Q: What does r2SCAN give for LaRhPdSn (P-3m1)?
A: The mean Bader basin volume (La) is 21.6 Å³, the mean Bader basin volume (Rh) is 21.3 Å³, the mean Bader basin volume (Pd) is 21.5 Å³ and the mean Bader basin volume (Sn) is 22.5 Å³.

Task: estimate the r2SCAN result for Ta3Fe2 (P4/mmm).
Answer: mean interband ε2 from 800 to 2500 nm 46

Q: What does r2SCAN give for LuBi2O4Br (P4/mmm)?
A: The highest phonon frequency is 594 cm-1, the mean phonon frequency is 252 cm-1, the Debye temperature of the mean phonon frequency is 484 K, the widest phonon gap is 0 cm-1, the zero point energy is 46.9 meV/atom and the isochoric specific heat at 298 K is 0.232 J/(g K).

Q: What does r2SCAN give for Cu2Au4ZnIn (R-3m)?
A: The permittivity at 633 nm (ε1) is -12 and the permittivity at 633 nm (ε2) is 4.3.

Q: What does G0W0@r²SCAN give for orthorhombic VPO4 (Cmcm) (start: r²SCAN)?
A: The band gap by G0W0 from r2SCAN is 2.76 eV, the least direct gap within one spin by G0W0 from r2SCAN is 2.76 eV, the splitting of the conduction edge between the spins by G0W0 from r2SCAN is 0.00 eV and the splitting of the valence edge between the spins by G0W0 from r2SCAN is 0.00 eV.

Q: What does r²SCAN+rVV10 give for KSrInCl6 (P-31c)?
A: The mean Bader charge (K) is 0.87 e, the mean Bader charge (Sr) is 1.64 e, the mean Bader charge (In) is 1.76 e and the mean Bader charge (Cl) is -0.71 e.

Task: estimate the r²SCAN+rVV10 result for BiSbTe (Pnma) (at 300 K).
Answer: frequency below which heat is carried (50%) 32 cm-1 and frequency below which heat is carried (90%) 111 cm-1

Task: estimate the r²SCAN+rVV10 result for La2SnBi6 (C2/m).
Answer: electrons per atom (filled shells, Sn 5p) 2.3, band centre from the Fermi level (filled shells, Sn 5p) -2.51 eV, electrons per atom (filled shells, Bi 6s) 1.8, band centre from the Fermi level (filled shells, Bi 6s) -10.71 eV, electrons per atom (filled shells, Bi 6p) 3.2 and band centre from the Fermi level (filled shells, Bi 6p) -2.40 eV

Task: estimate the r²SCAN+rVV10 result for Bi2Ge3Se6 (R3m).
Answer: volume 25.7 Å³ per atom

Task: estimate the r2SCAN result for perovskite CaFeO3 (Pnma).
Answer: shear modulus 89 GPa and Young's modulus 229 GPa

Task: estimate the r²SCAN+rVV10 result for Sr3InP (C2/m).
Answer: electrons per atom (filled shells, In 5s) 1.5, band centre from the Fermi level (filled shells, In 5s) -5.15 eV, electrons per atom (filled shells, In 5p) 3.1, band centre from the Fermi level (filled shells, In 5p) -1.08 eV, electrons per atom (filled shells, P 3p) 4.9 and band centre from the Fermi level (filled shells, P 3p) -2.00 eV

Q: What does HSE06 give for Nb on Te's site in TeSeO4 (Cc) (remark: further charges may be stable)?
A: The transition level above valence band (+1/-3) is 2.74 eV and the transition level below conduction band (+1/-3) is 1.45 eV.

Q: What does r2SCAN give for Sr2CaO3 (P-3m1)?
A: The Frohlich coupling (hole) is 4.2 and the Frohlich coupling (electron) is 2.5.

Q: What does r²SCAN+rVV10 give for Sr2YGaTe5 (Cmc21)?
A: The shear modulus is 19.6 GPa, the Young's modulus is 49.7 GPa, the Poisson ratio is 0.27, the density is 5.44 g/cm³, the hydrostatic bulk modulus is 35.0 GPa and the universal anisotropy index is 0.68.

Q: What does r2SCAN give for Sc6Pd5Cu (Immm)?
A: The formation energy is -0.80 eV per atom.

Task: estimate the r²SCAN with HSE06 band edges result for V_Au in Au3SbS3 (R3c).
Answer: transition level above valence band (0/-1) 0.42 eV and transition level below conduction band (0/-1) 1.59 eV